Simulation summary

When Sc4C2BiAs (P-6m2) is calculated with r²SCAN, the DOS at EF is 0.26 per eV per atom.
We ran r²SCAN+rVV10 on monoclinic Ag2Br4Cl (C2/m) and found that its DOS at EF is 0.26 per eV per atom.
When Co2Rh5Ir2 (C2/m) is calculated with r²SCAN, the DOS at EF is 1.07 per eV per atom.
We ran r²SCAN on Fe2VGa (Fm-3m) and found that its DOS at EF is 0.35 per eV per atom.